Calculated properties

Within a learned potential, harmonic, at constant volume, on a structure that the potential relaxed and DFT didn't, trigonal K2Al2As2O7 in P-3m1 is found to have a harmonic phonon heat capacity at 298 K calculated with a machine-learned potential of 238 J/(mol K). Zr3Mo2Ga3B in P63/mcm was studied in a learned potential, quasi-harmonic to first order, at constant pressure, on a structure that the potential relaxed and DFT didn't, where its heat capacity at constant pressure at 300 K by a learned potential equals 204.3 J/(mol K). half-Heusler LiMgSb was studied in PBEsol, harmonic, at constant volume, where its isochoric heat capacity at T = 298 K from harmonic lattice dynamics (DFT-PBEsol) equals 68.7 J/(mol K). Within PBEsol, tetragonal NbN in I4_1md is found to have a lowest zone-center optical phonon frequency (negative if imaginary) of 223.0 cm⁻¹, a linear CTE α_avg (300 K) of 4.227 ×10⁻⁶ K⁻¹, a basal-plane linear expansion coefficient α⊥ at room temperature of 4.242 ×10⁻⁶ K⁻¹, a CTE ∥ c at room temperature of 4.197 ×10⁻⁶ K⁻¹, a Grüneisen γ(300 K) of 1.513 and a Cp at room temperature of 36.62 J/(mol K). In the lab, NbN (cubic, Fm-3m) shows a linear thermal expansion coefficient of 10.1 10⁻⁶/K (293 to 1273 K). In the lab, NbN (fcc, Fm-3m) shows a linear thermal expansion coefficient of 10.1 10⁻⁶/K. In the lab, NbN (phase not stated) shows a linear thermal expansion coefficient of 10.1 10⁻⁶/K (293 to 543 K) and a heat capacity of 38.99 J/(mol K) (298.15 K). Within PBEsol, cubic TiC is found to have a linear CTE α_avg (300 K) of 5.568 ×10⁻⁶ K⁻¹, a Grüneisen γ(300 K) of 1.567, a Cp at room temperature of 34.18 J/(mol K) and an entropy (298.15 K) of 23.82 J/(mol K). In experiments on it, the linear thermal expansion coefficient is 7.4 10⁻⁶/K (fcc), the heat capacity is 33.81 J/(mol K) (298 K) and the standard entropy is 24.2 J/(mol K) (298.15 K). Within PET-OMAD-S (machine-learned potential), hexagonal MoSb in P-6m2 is found to have a lowest zone-center optical phonon frequency (negative if imaginary) of 237.1 cm⁻¹, a linear CTE α_avg (300 K) of 6.541 ×10⁻⁶ K⁻¹, a Grüneisen γ(300 K) of 1.348, a Cp at room temperature of 47.10 J/(mol K) and an entropy (298.15 K) of 63.68 J/(mol K). hexagonal RbAgSe in P6_3/mmc (element: Ag) was studied in PBEsol, harmonic, at constant volume, where its isochoric heat capacity at T = 298 K from harmonic lattice dynamics (DFT-PBEsol) equals 73.2 J/(mol K). D019 Ti3Ga was studied in PBEsol (remark: doubtful: differences from other cells or methods may come from unequal k-meshes, smearings or other settings), where its Cp at room temperature equals 93.04 J/(mol K) and its entropy (298.15 K) equals 111.76 J/(mol K).